- Mn2IrRh2PtAl2 (P-4m2): hybrid DFT (HSE06) unit cell volume 111.4 Å³, number of atoms in the cell 8, volume per atom 13.93 Å³
- trigonal HgS$_2$SeZn$_2$ (#156): DFT (LDA) volume of the conventional unit cell (Z = 1) 127.9 Å³